Calculated properties

Task: estimate the r²SCAN+rVV10 result for KAuH<sub>3</sub> [P4/mbm].
Answer: unit-cell volume 278.2 Å³, number of atoms in the cell 20 and volume per atom 13.91 Å³

Task: estimate the RPBE result for Si<sub>5</sub>Ge<sub>2</sub>Sn<sub>3</sub> [Cm].
Answer: unit cell volume 521.4 Å³ and number of formula units Z 2

Task: estimate the B3LYP result for calcite-type InBO<sub>3</sub>.
Answer: cell volume V (hexagonal axes, Z = 6) 322.5 Å³

Q: What does DFT-r2SCAN give for Ti<sub>2</sub>WN<sub>2</sub> [P4/nmm]?
A: The volume of the unit cell is 109.1 Å³, the number of atoms in the cell is 10 and the volume per atom is 10.91 Å³.

Task: estimate the DFT-r2SCAN result for Hf3SnO2(AsO4)4 [Cm].
Answer: cell volume 719.7 Å³ and number of formula units Z 2

Q: What does MS2 give for CeSi [Pnma]?
A: The cell volume V (Z = 4) is 190.2 Å³.

Task: estimate the PET-OMat-S (machine-learned potential) result for Nd<sub>2</sub>FeCoO<sub>6</sub> [P4/mmm].
Answer: volume of the unit cell 114.1 Å³ and number of formula units Z 1

Task: estimate the SCAN result for In2SiF6 [Fm-3m].
Answer: cell volume (Z = 4) 606.6 Å³